Task: estimate the SevenNet-0 (machine-learned potential) result for Nb2WHfO8 [Cmmm] (remark: doubtful: it relaxed to a cell whose proportions differ from the given one's by over 8%).
Answer: cell volume V 302.2 Å³ and number of formula units Z 2

Task: estimate the r2SCAN+rVV10 result for Cu3Ga [P63/mmc].
Answer: unit cell volume (8 atoms) 95.92 Å³